Within r2SCAN, FrIrF6 in R-3 (remark: without LO-TO splitting) is found to have a highest phonon wavenumber at q = 0 (without LO–TO splitting) of 656 cm-1.
Within r²SCAN+rVV10, C6H16I4N2Pb in P21/c (remark: has imaginary modes; without LO-TO splitting) is found to have a highest phonon wavenumber at q = 0 (without LO–TO splitting) of 3255 cm-1.
BaInNbO₅ in C2/c was studied in r2SCAN (remark: has imaginary modes; without LO-TO splitting), where its highest phonon wavenumber at q = 0 (without LO–TO splitting) equals 838 cm-1.
Within r2SCAN, TaNi₂Sn in Fm-3m (remark: without LO-TO splitting) is found to have a highest phonon wavenumber at q = 0 (without LO–TO splitting) of 186 cm-1.
WTeO₆ in R-3 was studied in r2SCAN (remark: without LO-TO splitting), where its highest phonon wavenumber at q = 0 (without LO–TO splitting) equals 974 cm-1.
Hf₃Rh in Fm-3m was studied in PBEsol (remark: without LO-TO splitting), where its highest phonon wavenumber at q = 0 (without LO–TO splitting) equals 130 cm-1.
SnSe in R-3m was studied in BEEF-vdW (remark: doubtful: it relaxed to a cell whose proportions differ from the given one's by over 8%; without LO-TO splitting), where its highest phonon wavenumber at q = 0 (without LO–TO splitting) equals 198 cm-1.
GeSi₂ in P-3m1 (+1.5% isotropic strain within the (0001) plane) was studied in PBEsol (remark: without LO-TO splitting), where its highest phonon wavenumber at q = 0 (without LO–TO splitting) equals 471 cm-1.
Sc4TiO4Se4 in C2/m was studied in r2SCAN (remark: has imaginary modes; without LO-TO splitting), where its highest phonon wavenumber at q = 0 (without LO–TO splitting) equals 618 cm-1.
Ba₄YCuW₂O₁₂ in P4/mmm was studied in r2SCAN (remark: has imaginary modes; without LO-TO splitting), where its highest phonon wavenumber at q = 0 (without LO–TO splitting) equals 845 cm-1.
LuBiO3 in R3c was studied in r2SCAN (remark: without LO-TO splitting), where its highest phonon wavenumber at q = 0 (without LO–TO splitting) equals 633 cm-1.
Within r2SCAN, AuBiOTe in Cmme (pressurized to 3 GPa) (remark: without LO-TO splitting) is found to have a highest phonon wavenumber at q = 0 (without LO–TO splitting) of 383 cm-1.
Within r2SCAN, CsZn₄BiAs₂ in P4/mmm (uniaxial strain ε = +1% along [001]) (remark: without LO-TO splitting) is found to have a highest phonon wavenumber at q = 0 (without LO–TO splitting) of 215 cm-1.
Within PBEsol, ordered Sc₀.₅In₀.₂₅Al₀.₂₅N in P3m1 (remark: without LO-TO splitting) is found to have a highest phonon wavenumber at q = 0 (without LO–TO splitting) of 719 cm-1.
KAuF₄ in I4/mcm was studied in SevenNet-l3i5 (machine-learned potential) (remark: without LO-TO splitting), where its highest phonon wavenumber at q = 0 (without LO–TO splitting) equals 541 cm-1.
Nb₄Mo in I4/m (-0.5% isotropic strain within the (001) plane) was studied in PBEsol (remark: without LO-TO splitting), where its highest phonon wavenumber at q = 0 (without LO–TO splitting) equals 227 cm-1.